First-principles data

a-Ge26Si34Te40 (at.%) by r2SCAN+rVV10 (remark: a learned potential made the glass) -> vibrational entropy at room temperature 4.41 k_B per atom, ZPVE 34.2 meV atom⁻¹